First-principles data

According to PET-MAD-S 1.6 (machine-learned potential), PbNbCSn [P3m1, #156] has a volume of the conventional unit cell (Z = 1) of 84.33 Å³ and a volume per atom of 21.08 Å³.